First-principles data

## lithium iron fluoride LiFeF<sub>3</sub> (Cmc2<sub>1</sub>)
r2SCAN+U results
energy of formation: -2.77 eV per atom

## platinum iridium sulfide PtIr<sub>5</sub>S<sub>8</sub> (F-43m)
r2SCAN meta-GGA results
plasma frequency: 2.91 eV
rms Fermi velocity: 3.03 ×10⁵ m/s
resistivity times mean free path: 19.4 ×10⁻¹⁶ Ω m²

## a-Zn<sub>0.7</sub>Ti<sub>0.3</sub>O<sub>1.3</sub> on top of 4H-SiC
r2SCAN with hybrid band edges results
remark: a learned potential made the glass; this method failed a lab check: barrier for electrons
electron barrier: -0.556 eV

## TiNiRhAl intermetallic (F-43m)
r2SCAN meta-GGA results
gap slope with pressure: 1.1 meV/GPa
theoretical gap slope with log volume: -0.22 eV
theoretical least direct gap slope with log volume: 0.35 eV
log moment slope with log volume: 1.00
hydrostatic bulk modulus: 194 GPa

## Hf3TaC4 (Cmmm)
r2SCAN meta-GGA results
unscreened plasma energy of free electrons: 5.49 eV
lowest plasmon: 21.99 eV
sunlight absorbed by an opaque piece: 53 %
daylight through a 10 nm film: 38 %
width of hyperbolic range: 0.00 eV
mean interband ε2 from 800 to 2500 nm: 6.8

## MgGeP<sub>2</sub> (I-42d), electrons
HSE06 + spin-orbit coupling results
Seebeck coefficient at 900 K (doping 1e+18 per cm³): -648 μV/K
Seebeck coefficient at 900 K (doping 1e+19 per cm³): -451 μV/K
Seebeck coefficient at 900 K (doping 1e+20 per cm³): -265 μV/K
Seebeck coefficient at 900 K (doping 1e+21 per cm³): -125 μV/K

## potassium lead molybdenum fluoride KPb<sub>2</sub>MoF<sub>8</sub> (P2/m)
r2SCAN+U shifted to the HSE06 gap results
refractive index at long wavelengths: 1.73
electronic permittivity: 2.99
refractive index at 589 nm: 1.76
birefringence at long wavelengths: 0.041
birefringence at 589 nm: 0.042
Abbe number: 30

## MgZnSe2 (Pmn21), Zn on Se's site, site 2a at 0 0.43 0.13, in the growth that favours it most
r2SCAN+rVV10 with HSE06 band edges results
formation energy with Fermi level at valence band top (charge +2): -0.15 eV
formation energy with Fermi level at valence band top (charge +1): 1.25 eV
formation energy with Fermi level at valence band top (charge 0): 3.09 eV
formation energy with Fermi level at valence band top (charge -1): 5.51 eV
formation energy with Fermi level at valence band top (charge -2): 8.57 eV